Calculated properties

Within r2SCAN, Li2La3AmSb2O12 [P1] is found to have a formation energy relative to the convex hull of 14 meV/atom, an atomisation energy per atom of 5.61 eV per atom, a ρ of 7.22 g/cm3 and a DFT+SOC formation energy of -2.787 eV per atom.
Within r2SCAN+rVV10, C$_{12}$H$_{15}$Br$_3$ [P$\bar{1}$, #2] is found to have an electron mass 13° off the [1$\bar{1}$1] direction of 2.0 m_e, an electron mass 20° off the [110] direction of 3.1 m_e and an electron m* at 15° relative to the a–b plane normal of 5.0 m_e.
kieserite (MgSO$_4$·H$_2$O) was studied in r2SCAN+rVV10, where its hole polaron level depth (ε$_{pol}$ − E$_{VBM}$) equals 2.35 eV and its self-trapped hole (STH) binding energy equals 0.91 eV.
NaBiTeS [F$\bar{4}$3m, #216] (start: r²SCAN) was studied in G0W0 from r2SCAN, where its minimum direct gap from r²SCAN-based G₀W₀ equals 2.29 eV and its r2SCAN-based G0W0 direct–fundamental gap difference equals 0.17 eV.
Within revPBE, tetragonal spinel Mn$_3$O$_4$ is found to have an elastic constant C$_{33}$ of 105 GPa, an elastic constant C$_{44}$ of 41.3 GPa and an elastic constant C$_{66}$ of 25.0 GPa.
Within PBE0, the magnesium-nitrogen pair (Mg$_{Zr}$–N$_{O}$) in monoclinic ZrO$_2$ (remark: Mg_Zr–N_O(+5) has rearranged away from the named sites; Mg_Zr–N_O(+5) may not be converged) is found to have a transition level (+5/+3) above E$_v$ of 1.48 eV.
The (111) surface of Sc6Al2O [Fm-3m] (ending in half a plane of O over Sc3Al) was studied in r2SCAN, where its E$_{vac}$ − E$_F$ equals 3.7 eV.
chalcopyrite CdSiAs2 [I-42d] was studied in r2SCAN, where its powder SHG coefficient equals 110 pm/V, its maximum second-order NLO coefficient d for co-polarized fundamental and SH waves equals 150 pm/V and its Miller δ equals 0.097 pm/V.
Ca$_2$SiB$_2$O$_7$ [P$\bar{4}$2$_1$m, #113] (T = 300 K) was studied in r2SCAN, where its median phonon mean free path for heat conduction equals 49 nm, its median group velocity of heat-carrying phonons equals 4.9 km/s and its median lifetime of heat-carrying phonons equals 8.8 ps.
Within r2SCAN with spin–orbit coupling, ScIr$_3$Si$_7$ [R$\bar{3}$c, #167] (remark: The undoped crystal's own electrons and holes change the coefficient by 10 μV/K or more up to 10²⁰ per cm³ at 300 K, up to 10²⁰ at 600 K and up to 10²⁰ at 900 K, and the second set's often at heavier doping and lower temperature too. Those values, of which some even have their sign reversed, hang on the overlap, and on giving electrons and holes the same relaxation time. HSE06 gives these bands no gap) is found to have an intrinsic Seebeck coefficient at 300 K with DOS scattering of 38 μV K⁻¹, an intrinsic Seebeck coefficient at 600 K with DOS scattering of 49 μV K⁻¹ and an intrinsic Seebeck coefficient at 900 K with DOS scattering of 54 μV K⁻¹.
Within HSE06, AgCoCr$_4$Se$_8$ [F$\bar{4}$3m, #216] is found to have a calculated VBM–CBM gap of 0.0 eV.
Within r2SCAN+rVV10, KLiHg$_2$I$_6$ [R$\bar{3}$, #148] is found to have a zz component of the K electric-field-gradient tensor in its principal axis system of -0.029 ×10²¹ V/m², an asymmetry parameter η of the K EFG tensor of 0.00, a magnitude of C$_Q$(K) of 0.042 MHz, a highest nuclear quadrupole resonance frequency of potassium of 0.021 MHz, a zz component of the Li electric-field-gradient tensor in its principal axis system of 0.00 ×10²¹ V/m² and a zz component of the I electric-field-gradient tensor in its principal axis system of 56.1 ×10²¹ V/m².
Ge$_2$TeSe [R3m, #160] (T = 600 K) was studied in r2SCAN+rVV10, where its lattice thermal conductivity (k$_L$) equals 1.4 W m⁻¹ K⁻¹, its isotopically pure κ$_{ph}$ equals 1.4 W m⁻¹ K⁻¹, its lattice thermal conductivity including grain-boundary scattering (100 nm grains) equals 1.2 W m⁻¹ K⁻¹, its lattice contribution to the thermal diffusivity equals 0.89 mm²/s, its constant-volume volumetric heat capacity ρc_v equals 1.53 MJ/(m³ K) and its heat-capacity-weighted anharmonic linewidth (% of frequency) equals 4.2.
Cs$_2$MnGeBr$_6$ [Fm$\bar{3}$m, #225] was studied in r2SCAN+U+rVV10, where its zz component of the Cs electric-field-gradient tensor in its principal axis system equals 0.00 ×10²¹ V/m², its zz component of the Mn electric-field-gradient tensor in its principal axis system equals 0.00 ×10²¹ V/m², its zz component of the Ge electric-field-gradient tensor in its principal axis system equals -0.143 ×10²¹ V/m², its asymmetry parameter η of the Ge EFG tensor equals 0.00, its magnitude of C$_Q$(Ge) equals 0.676 MHz and its highest nuclear quadrupole resonance frequency of germanium equals 0.113 MHz.
C$_{16}$H$_{12}$N$_2$O$_8$PtS$_4$ [P$\bar{1}$, #2] was studied in TM (remark: doubtful), where its directional harmonic mean hole mass ⟨1/m$_h$*⟩⁻¹ equals 8.940 m_e.
Ru$_7$Al$_2$ [P$\bar{3}$m1, #164] (at the lattice parameters of Fe$_7$Al$_2$) was studied in r2SCAN (remark: doubtful; without LO-TO splitting), where its highest Γ-point phonon frequency equals 459 cm-1.
Within r2SCAN+rVV10, C$_3$H$_{10}$CuO$_8$ [P$\bar{1}$, #2] is found to have an elastic modulus c$_{44}$ of 16.3 GPa, an elastic modulus c$_{55}$ of 11.8 GPa, an elastic modulus c$_{66}$ of 12.5 GPa, an elastic modulus c$_{14}$ of -3.8 GPa, an elastic modulus c$_{15}$ of 8.4 GPa and an elastic modulus c$_{16}$ of -11.8 GPa.
Zr$_2$BiS [R3m, #160] was studied in r2SCAN, where its density of states at the Fermi level with spin-orbit coupling equals 0.60 per eV per atom.
MnScInF$_6$ [P312, #149] was studied in r2SCAN+U, where its saturation magnetization equals 0.37 T.
Within r2SCAN+rVV10, Rb$_3$Au$_2$TlBi$_2$ [Pm, #6] is found to have a density of states effective mass for electrons of 0.61 m_e, a 300 K effective density of conduction-band states N$_C$ of 1.2e+19 per cm³, an energy of the next conduction band above the lowest one of 0.79 eV, a hole effective mass m$_p$* of 0.42 m_e, a density-of-states mass m$_d$* for holes of 0.44 m_e and a valence-band effective DOS at 300 K of 7.4e+18 per cm³.
CaRh$_2$Sb$_2$ [C2/m, #12] was studied in r2SCAN, where its zz component of the Sb electric-field-gradient tensor in its principal axis system equals 23.7 ×10²¹ V/m², its asymmetry parameter η of the Sb EFG tensor equals 0.15, its magnitude of C$_Q$(Sb) equals 311 MHz and its highest nuclear quadrupole resonance frequency of antimony equals 92.9 MHz.
the ScZrZn$_3$(001) surface [Cmcm, #63] (d$_{slab}$ = 8.5 Å) was studied in r2SCAN, where its average DOS within approximately ±0.2 eV of the Fermi level equals 1.271 states/eV per atom.
FeZrTe$_2$ [Pmna, #53] was studied in r2SCAN+rVV10, where its zz component of the Fe electric-field-gradient tensor in its principal axis system equals -6.17 ×10²¹ V/m², its asymmetry parameter η of the Fe EFG tensor equals 0.20, its zz component of the Zr electric-field-gradient tensor in its principal axis system equals 7.08 ×10²¹ V/m², its asymmetry parameter η of the Zr EFG tensor equals 0.77, its magnitude of C$_Q$(Zr) equals 30.1 MHz and its highest nuclear quadrupole resonance frequency of zirconium equals 8.28 MHz.
Within r2SCAN, LaY3S6 [P21/m] (at 300 K) is found to have a wavenumber below which vibrational modes carry 50% of the heat current of 49 cm-1 and a wavenumber below which vibrational modes carry 90% of the heat current of 123 cm-1.